First-principles data

Ga2AlO2 (P-3m1) was studied in r²SCAN+rVV10, where its unit-cell volume (5 atoms) equals 60.25 Å³.
Within DFT (r2SCAN), AuCs3Se (P63/mmc) is found to have a unit-cell volume of 553.7 Å³ and a number of atoms in the cell of 10.
Within r²SCAN+D4, P4S3Br2 (Pmn21) is found to have a unit cell volume of 498.2 Å³, a number of atoms in the cell of 18 and a volume per atom of 27.68 Å³.
Nb2GaC MAX phase (P63/mmc) was studied in HISS+SOC, where its cell volume V (Z = 2) equals 113.2 Å³ and its volume per atom equals 14.16 Å³.
Al2Ag3Sr (P6/mmm) was studied in DFT (r2SCAN), where its conventional cell volume (6 atoms) equals 124.0 Å³.
Zn3ZrSc (Cmcm) was studied in r²SCAN+D3(BJ)-ATM, where its volume of the unit cell equals 351.7 Å³ and its number of formula units Z equals 4.
Rh3Tb2Ge5 (Ibam) was studied in DFT (r2SCAN), where its volume of the unit cell equals 708.8 Å³ and its number of formula units Z equals 4.
Within DFT (PBEsol), InGaAl4N6 (Cm) is found to have a unit cell volume of 272.6 Å³, a number of atoms in the cell of 24 and a volume per atom of 11.36 Å³.
Within DFT (r2SCAN), Ti2YLaO6 (P4/mmm) is found to have a cell volume of 118.6 Å³ and a number of formula units Z of 1.
In4MgSr (Immm) was studied in DFT (r2SCAN), where its unit cell volume equals 332.2 Å³, its number of formula units Z equals 2 and its volume per atom equals 27.68 Å³.
Within SG4, Sb3Te2 (C2/m) is found to have a cell volume (Z = 2) of 298.0 Å³.
Within MACE-MPA-0 (machine-learned potential), Al4RhCoIr (Amm2) is found to have a cell volume V of 202.1 Å³ and a number of atoms in the cell of 14.
SnSc3 (Pm-3m) was studied in DFT (r2SCAN), where its unit cell volume (Z = 1) equals 92.08 Å³ and its volume per atom equals 23.02 Å³.
CaBaO4 (C2/m) was studied in DFT (r2SCAN), where its cell volume equals 178.8 Å³, its number of formula units Z equals 2 and its volume per atom equals 14.90 Å³.
Within DFT (PBEsol), Nb5CrO6 (P4/mmm) is found to have a unit-cell volume (Z = 1) of 142.6 Å³.
Mg2Y3ScPd6 (I4mm) was studied in MACE-MPA-0 (machine-learned potential), where its cell volume V (24 atoms) equals 465.8 Å³.
Within HSEsol, AgBrCl (C2/m) is found to have a unit cell volume (Z = 4) of 294.8 Å³.
Within SevenNet-0 (machine-learned potential), Zn3Ti4 (P6/mmm) is found to have a unit cell volume of 107.5 Å³ and a number of atoms in the cell of 7.
TaGe (F-43m) was studied in DFT (r2SCAN), where its volume of the conventional unit cell equals 196.4 Å³ and its number of atoms in the cell equals 8.
Within DFT (r2SCAN), YZn6Ga2 (P4/mmm) is found to have a cell volume (9 atoms) of 146.6 Å³.
Yb6NpO12 (R-3) was studied in r²SCAN+U, where its unit cell volume (hexagonal axes, 57 atoms) equals 761.5 Å³ and its volume per atom equals 13.36 Å³.
BiMg (P4/nmm) was studied in DFT (r2SCAN), where its volume of the conventional unit cell equals 108.1 Å³ and its number of formula units Z equals 2.
Within DFT (PBEsol), Ag5Au3 (Pm) is found to have a unit cell volume of 134.2 Å³, a number of formula units Z of 1 and a volume per atom of 16.77 Å³.
Within PBE+U, V2BiRbO7 (Pmc21) is found to have a cell volume (Z = 2) of 306.0 Å³ and a volume per atom of 13.91 Å³.
Cu3Y3SiGe2 (P-62m) was studied in hybrid DFT (HSE06), where its volume of the unit cell (Z = 1) equals 167.3 Å³.
Mg2Al2Si2O9 (P-3c1) was studied in DFT (r2SCAN), where its unit cell volume equals 256.2 Å³, its number of atoms in the cell equals 30 and its volume per atom equals 8.540 Å³.
Within r²SCAN+rVV10, MgK4Br6 (R-3c) is found to have a volume of the conventional unit cell (hexagonal axes) of 2090 Å³, a number of formula units Z of 6 and a volume per atom of 31.66 Å³.
Hg3Nb3O9Se (I-42d) was studied in DFT (r2SCAN), where its unit cell volume (128 atoms) equals 1812 Å³ and its volume per atom equals 14.16 Å³.
Within MS2, rock-salt PbSe (Fm-3m) is found to have a unit cell volume (8 atoms) of 229.5 Å³.
Within DFT (r2SCAN), B5AlSb6 (P3m1) is found to have a volume of the unit cell (12 atoms) of 236.8 Å³.
Ti5SiSb2 (I4/mcm) was studied in DFT (r2SCAN), where its unit cell volume (Z = 4) equals 552.3 Å³.
Within DFT (r2SCAN), RhY3B7 (Cmcm) is found to have a volume of the unit cell (44 atoms) of 517.0 Å³ and a volume per atom of 11.75 Å³.